Simulation summary

Na2CeVO4 (P2/m)
functional: r²SCAN+SOC
orbital moments (spins along b, V): -0.027 μB

CsBa2Mn2F11 (I4/mmm)
functional: r²SCAN+SOC
orbital moments (spins along c, Mn): -0.027 μB

Nb4FeNi (P4/mcc)
functional: r²SCAN+SOC
orbital moments (spins along c, Nb): -0.006 μB
orbital moments (spins along c, Fe): 0.044 μB
orbital moments (spins along c, Ni): 0.012 μB
orbital moments (spins along a, Nb): -0.003 μB
orbital moments (spins along a, Ni): 0.009 μB

Ti6CuBi2 (P-62m)
functional: r²SCAN+SOC
orbital moments (spins along [210], Cu): 0.004 μB
orbital moments (spins along b, Cu): 0.004 μB

K2MnF5·H2O (P21/m)
functional: r²SCAN+SOC
orbital moments (spins along b, Mn): -0.025 μB

Co3PtAl4 (P4/mmm)
functional: r²SCAN+SOC
orbital moments (spins along c, Pt): 0.022 μB
orbital moments (spins along a, Pt): -0.001 μB

CrTa2F12 (P-1)
functional: r²SCAN+SOC
orbital moments (spins along [1 −0.63 0.43], Cr): -0.040 μB

V3Mn2Rh (P4/mmm)
functional: r²SCAN+SOC
orbital moments (spins along a, Rh): 0.031 μB

NbCrMnGa (F-43m)
functional: r²SCAN+SOC
orbital moments (spins along a, Nb): -0.017 μB
orbital moments (spins along a, Cr): -0.013 μB
orbital moments (spins along a, Mn): 0.006 μB

La2CoPd (Amm2)
functional: r²SCAN+SOC
orbital moments (spins along a, Co): 0.060 μB
orbital moments (spins along b, Co): 0.059 μB

TiCoRhGa (F-43m)
functional: r²SCAN+SOC
orbital moments (spins along c, Co): 0.038 μB
orbital moments (spins along a, Co): 0.038 μB
orbital moments (spins along a, Rh): 0.004 μB

NiFeTe3 (P-6c2)
functional: r²SCAN+SOC
orbital moments (spins along a, Ni): -0.007 μB
orbital moments (spins along a, Fe): 0.103 μB
orbital moments (spins along a, Te): -0.005 μB
orbital moments (spins along c, Ni): 0.001 μB
orbital moments (spins along c, Fe): 0.119 μB
orbital moments (spins along c, Te): -0.001 μB

TaFe2Pt9 (P4/mmm)
functional: r²SCAN+SOC
orbital moments (spins along a, Ta): -0.004 μB
orbital moments (spins along b, Ta): 0.001 μB

Mo2Co (I4/mcm)
functional: r²SCAN+SOC
orbital moments (spins along c, Co): 0.048 μB
orbital moments (spins along a, Co): 0.041 μB

TaCo2Pd (P4/mmm)
functional: r²SCAN+SOC
orbital moments (spins along c, Co): 0.029 μB
orbital moments (spins along a, Co): 0.034 μB

CrRh2Cu (Pmmm)
functional: r²SCAN+SOC
orbital moments (spins along c, Cu): 0.005 μB
orbital moments (spins along b, Cu): 0.003 μB